DFT results

According to r2SCAN+rVV10, RuSrSb2 (#129) has a bare Drude plasma energy of 4.92 eV, a lowest bare plasma energy over all polarisations of 0.89 eV, an energy of the lowest-lying plasmon of 14.21 eV, a plasmonic figure of merit −ε′/ε″ at 633 nm of 0.47, a solar absorptance of an opaque sample of 43 % and a luminous transmittance of a 10 nm thick film of 39 %.
At the r2SCAN meta-GGA level, Pd2Ni3Ta (#65) shows a bare Drude plasma energy of 3.75 eV, a lowest bare plasma energy over all polarisations of 3.19 eV, a plasmonic figure of merit −ε′/ε″ at 633 nm of 0.14, a solar absorptance of an opaque sample of 37 %, a luminous transmittance of a 10 nm thick film of 14 % and an energy width ΔE of the hyperbolic window of 0.00 eV.
According to r2SCAN meta-GGA, MgSn4 (I4/mmm) has a bare Drude plasma energy of 5.56 eV, a lowest bare plasma energy over all polarisations of 3.13 eV, an energy of the lowest-lying plasmon of 12.77 eV, a solar absorptance of an opaque sample of 38 %, a luminous transmittance of a 10 nm thick film of 17 % and an energy width ΔE of the hyperbolic window of 0.10 eV.
At the r2SCAN meta-GGA level, ScHf5P6 (C2/m) shows a bare Drude plasma energy of 5.73 eV, a lowest bare plasma energy over all polarisations of 5.25 eV, an energy of the lowest-lying plasmon of 19.39 eV, a solar absorptance of an opaque sample of 41 %, a luminous transmittance of a 10 nm thick film of 45 % and an energy width ΔE of the hyperbolic window of 0.00 eV.
According to r2SCAN meta-GGA, FeCo4 (I4/m) has a bare Drude plasma energy of 7.57 eV, a lowest bare plasma energy over all polarisations of 7.49 eV, an energy of the lowest-lying plasmon of 15.81 eV, a plasmonic figure of merit −ε′/ε″ at 633 nm of 0.18, a solar absorptance of an opaque sample of 31 % and a luminous transmittance of a 10 nm thick film of 29 %.
According to r2SCAN meta-GGA, Al4Ti2Hf3 (#12) has a bare Drude plasma energy of 2.19 eV, a lowest bare plasma energy over all polarisations of 1.75 eV, an energy of the lowest-lying plasmon of 16.45 eV, a solar absorptance of an opaque sample of 45 %, a luminous transmittance of a 10 nm thick film of 22 % and an energy width ΔE of the hyperbolic window of 0.00 eV.
According to r2SCAN meta-GGA, BiBa2TeO6 (#225) has a bare Drude plasma energy of 3.21 eV, an energy of the lowest-lying plasmon of 1.30 eV, an interband transition threshold of 2.07 eV, a width of the transparent region above the plasmon frequency of 0.76 eV, a solar absorptance of an opaque sample of 68 % and a luminous transmittance of a 10 nm thick film of 71 %.
At the r2SCAN meta-GGA level, Al9Pd2Sr (#191) shows a bare Drude plasma energy of 4.18 eV, a lowest bare plasma energy over all polarisations of 3.92 eV, an energy of the lowest-lying plasmon of 14.65 eV, a solar absorptance of an opaque sample of 36 %, a luminous transmittance of a 10 nm thick film of 11 % and an energy width ΔE of the hyperbolic window of 0.00 eV.
According to r2SCAN meta-GGA, ZnPtRh2 (#119) has a bare Drude plasma energy of 3.50 eV, a lowest bare plasma energy over all polarisations of 2.84 eV, an energy of the lowest-lying plasmon of 23.18 eV, a plasmonic figure of merit −ε′/ε″ at 633 nm of 0.12, a solar absorptance of an opaque sample of 32 % and a luminous transmittance of a 10 nm thick film of 13 %.
According to r2SCAN meta-GGA, Ir5MnHf6 (#71) has a bare Drude plasma energy of 3.37 eV, a lowest bare plasma energy over all polarisations of 3.22 eV, an energy of the lowest-lying plasmon of 15.80 eV, a plasmonic figure of merit −ε′/ε″ at 633 nm of 0.03, a solar absorptance of an opaque sample of 43 % and a luminous transmittance of a 10 nm thick film of 31 %.
At the r2SCAN meta-GGA level, Nd5Co21B4 (P6/mmm) shows a bare Drude plasma energy of 2.55 eV, a lowest bare plasma energy over all polarisations of 2.30 eV, an energy of the lowest-lying plasmon of 14.17 eV, a plasmonic figure of merit −ε′/ε″ at 633 nm of 0.16, a solar absorptance of an opaque sample of 38 % and a luminous transmittance of a 10 nm thick film of 21 %.
At the r2SCAN meta-GGA level, Li6Mg3Zn (P21/m) shows a bare Drude plasma energy of 5.59 eV, a lowest bare plasma energy over all polarisations of 5.16 eV, an energy of the lowest-lying plasmon of 9.98 eV, a plasmonic figure of merit −ε′/ε″ at 633 nm of 0.94, a solar absorptance of an opaque sample of 19 % and a luminous transmittance of a 10 nm thick film of 33 %.
According to r2SCAN meta-GGA, Pd3ZrSr2As4 (#115) has a bare Drude plasma energy of 3.48 eV, a lowest bare plasma energy over all polarisations of 0.63 eV, an energy of the lowest-lying plasmon of 13.38 eV, a solar absorptance of an opaque sample of 55 %, a luminous transmittance of a 10 nm thick film of 37 % and an energy width ΔE of the hyperbolic window of 0.20 eV.
At the r2SCAN meta-GGA level, Fe4NiPt4 (I4/mmm) shows a bare Drude plasma energy of 5.32 eV, a plasmonic figure of merit −ε′/ε″ at 633 nm of 0.10, a solar absorptance of an opaque sample of 36 %, a luminous transmittance of a 10 nm thick film of 16 %, an energy width ΔE of the hyperbolic window of 0.00 eV and an interband ε2 averaged over 800–2500 nm of 36.
According to r2SCAN meta-GGA, ZrSb2 (#140) has a bare Drude plasma energy of 1.56 eV, an energy of the lowest-lying plasmon of 17.00 eV, a solar absorptance of an opaque sample of 48 %, a luminous transmittance of a 10 nm thick film of 16 %, an energy width ΔE of the hyperbolic window of 0.00 eV and an interband ε2 averaged over 800–2500 nm of 19.
At the r2SCAN meta-GGA level, ZnCu4Ti2 (#71) shows a bare Drude plasma energy of 4.56 eV, a lowest bare plasma energy over all polarisations of 2.60 eV, an energy of the lowest-lying plasmon of 14.17 eV, a plasmonic figure of merit −ε′/ε″ at 633 nm of 0.36, a solar absorptance of an opaque sample of 36 % and a luminous transmittance of a 10 nm thick film of 23 %.
According to r2SCAN meta-GGA, ZnPd4Ti2Mg (#166) has a bare Drude plasma energy of 4.44 eV, an energy of the lowest-lying plasmon of 11.64 eV, a plasmonic figure of merit −ε′/ε″ at 633 nm of 0.19, a solar absorptance of an opaque sample of 42 %, a luminous transmittance of a 10 nm thick film of 30 % and an energy width ΔE of the hyperbolic window of 0.00 eV.
According to r2SCAN meta-GGA, NbZr2Y3N6 (#12) has a bare Drude plasma energy of 4.81 eV, a lowest bare plasma energy over all polarisations of 4.38 eV, an energy of the lowest-lying plasmon of 14.11 eV, a plasmonic figure of merit −ε′/ε″ at 633 nm of 1.9, a solar absorptance of an opaque sample of 37 % and a luminous transmittance of a 10 nm thick film of 72 %.
At the r2SCAN meta-GGA level, Bi2Pd3Mg2 (#160) shows a bare Drude plasma energy of 5.03 eV, a lowest bare plasma energy over all polarisations of 4.96 eV, an energy of the lowest-lying plasmon of 12.90 eV, a solar absorptance of an opaque sample of 45 %, a luminous transmittance of a 10 nm thick film of 25 % and an energy width ΔE of the hyperbolic window of 0.00 eV.
At the r2SCAN meta-GGA level, SrAg2Au3 (Cmcm) shows a bare Drude plasma energy of 4.21 eV, a lowest bare plasma energy over all polarisations of 3.44 eV, a plasmonic figure of merit −ε′/ε″ at 633 nm of 0.65, a solar absorptance of an opaque sample of 36 %, a luminous transmittance of a 10 nm thick film of 33 % and an energy width ΔE of the hyperbolic window of 0.00 eV.
At the r2SCAN meta-GGA level, L10-ordered AuFe shows a bare Drude plasma energy of 7.20 eV, a lowest bare plasma energy over all polarisations of 6.92 eV, a plasmonic figure of merit −ε′/ε″ at 633 nm of 0.95, a solar absorptance of an opaque sample of 32 %, a luminous transmittance of a 10 nm thick film of 42 % and an energy width ΔE of the hyperbolic window of 0.00 eV.
At the r2SCAN meta-GGA level, Rh4MgLa (#216) shows a bare Drude plasma energy of 4.12 eV, an energy of the lowest-lying plasmon of 9.52 eV, a plasmonic figure of merit −ε′/ε″ at 633 nm of 0.46, a solar absorptance of an opaque sample of 33 %, a luminous transmittance of a 10 nm thick film of 26 % and an interband ε2 averaged over 800–2500 nm of 61.
According to r2SCAN+rVV10, ThSb (Fm-3m) has a bare Drude plasma energy of 4.90 eV, an energy of the lowest-lying plasmon of 11.12 eV, a solar absorptance of an opaque sample of 56 %, a luminous transmittance of a 10 nm thick film of 51 % and an interband ε2 averaged over 800–2500 nm of 4.1.
At the r2SCAN meta-GGA level, Ir2Rh3Y2B4 (#69) shows a bare Drude plasma energy of 3.11 eV, a lowest bare plasma energy over all polarisations of 2.49 eV, an energy of the lowest-lying plasmon of 14.23 eV, a solar absorptance of an opaque sample of 48 %, a luminous transmittance of a 10 nm thick film of 25 % and an energy width ΔE of the hyperbolic window of 0.00 eV.
At the r2SCAN+rVV10 level, InY4Se3 (#65) shows a bare Drude plasma energy of 3.38 eV, a lowest bare plasma energy over all polarisations of 3.07 eV, an energy of the lowest-lying plasmon of 12.05 eV, a solar absorptance of an opaque sample of 54 %, a luminous transmittance of a 10 nm thick film of 43 % and an energy width ΔE of the hyperbolic window of 0.00 eV.
At the r2SCAN meta-GGA level, Ni2FeGe (P4/mmm) shows a bare Drude plasma energy of 1.83 eV, a lowest bare plasma energy over all polarisations of 1.35 eV, an energy of the lowest-lying plasmon of 18.43 eV, a plasmonic figure of merit −ε′/ε″ at 633 nm of 0.19, a solar absorptance of an opaque sample of 36 % and a luminous transmittance of a 10 nm thick film of 15 %.
At the r2SCAN meta-GGA level, ZnMg3Sr (#11) shows a bare Drude plasma energy of 4.01 eV, a lowest bare plasma energy over all polarisations of 3.54 eV, an energy of the lowest-lying plasmon of 10.29 eV, a plasmonic figure of merit −ε′/ε″ at 633 nm of 1.1, a solar absorptance of an opaque sample of 25 % and a luminous transmittance of a 10 nm thick film of 27 %.
According to r2SCAN meta-GGA, Ir2Np (#227) has a bare Drude plasma energy of 3.70 eV, an energy of the lowest-lying plasmon of 14.58 eV, a plasmonic figure of merit −ε′/ε″ at 633 nm of 0.21, a solar absorptance of an opaque sample of 35 %, a luminous transmittance of a 10 nm thick film of 14 % and an interband ε2 averaged over 800–2500 nm of 58.
According to r2SCAN meta-GGA, Al5Cu3Y2 (#72) has a bare Drude plasma energy of 4.31 eV, a lowest bare plasma energy over all polarisations of 4.08 eV, an energy of the lowest-lying plasmon of 14.27 eV, a solar absorptance of an opaque sample of 40 %, a luminous transmittance of a 10 nm thick film of 29 % and an energy width ΔE of the hyperbolic window of 0.00 eV.
At the r2SCAN+rVV10 level, Bi3In (#21) shows a bare Drude plasma energy of 7.26 eV, a lowest bare plasma energy over all polarisations of 6.99 eV, an energy of the lowest-lying plasmon of 13.41 eV, a plasmonic figure of merit −ε′/ε″ at 633 nm of 1.8, a solar absorptance of an opaque sample of 16 % and a luminous transmittance of a 10 nm thick film of 20 %.
At the r2SCAN meta-GGA level, PrRe4Si2 (Cmmm) shows a bare Drude plasma energy of 3.59 eV, a lowest bare plasma energy over all polarisations of 2.22 eV, an energy of the lowest-lying plasmon of 18.41 eV, a solar absorptance of an opaque sample of 52 %, a luminous transmittance of a 10 nm thick film of 32 % and an energy width ΔE of the hyperbolic window of 0.00 eV.
At the r2SCAN+rVV10 level, TbSb2 (#64) shows a bare Drude plasma energy of 4.06 eV, a lowest bare plasma energy over all polarisations of 1.30 eV, an energy of the lowest-lying plasmon of 15.56 eV, a solar absorptance of an opaque sample of 45 %, a luminous transmittance of a 10 nm thick film of 34 % and an energy width ΔE of the hyperbolic window of 0.51 eV.